Computed values

MACE-MPA-0 (machine-learned potential) run on B3Sb2As in Imm2, #44 finished: cell volume V (12 atoms) = 201.8 Å³, volume per atom = 16.82 Å³
r2SCAN+U run on actinium manganese chromium oxide (Ac2MnCrO6) in Cmmm, #65 finished: cell volume V (20 atoms) = 248.2 Å³
GGA-PBE run on CdZnSSe in P3m1 finished: cell volume V = 198.6 Å³, number of atoms in the cell = 8
GGA-PBEsol run on In2CO in R-3m, #166 finished: cell volume V (hexagonal axes, 24 atoms) = 351.9 Å³
MEAM (force field) run on TiCo intermetallic in R-3m, #166 (remark: doubtful: it relaxed to a cell whose proportions differ from the given one's by over 8%) finished: cell volume V (hexagonal axes, 6 atoms) = 79.58 Å³
PET-OMat-S (machine-learned potential) run on Ta4Co3Ru5Al4 intermetallic in P-43m, #215 finished: cell volume V (Z = 1) = 228.5 Å³
r²SCAN run on titanium ruthenium silicide (Ti2RuSi) in F-43m, #216 finished: cell volume V (16 atoms) = 228.2 Å³, volume per atom = 14.26 Å³
r²SCAN run on ZrPd2Au intermetallic in I4/mmm, #139 finished: cell volume V = 133.7 Å³, number of formula units Z = 2
r²SCAN run on titanium tantalum silicide (TiTaSi) in P4/nmm, #129 finished: cell volume V (Z = 2) = 93.18 Å³
GGA-PBE run on lanthanum silicide (LaSi2) in P6/mmm, #191 finished: cell volume V (Z = 1) = 65.60 Å³, volume per atom = 21.87 Å³
optB86b-vdW run on CoPS3 in C2/m, #12 finished: cell volume V = 348.2 Å³, number of formula units Z = 4
GGA-PBEsol run on tantalum oxide (Ta2O5) in Pbam, #55 finished: cell volume V = 243.6 Å³, number of formula units Z = 2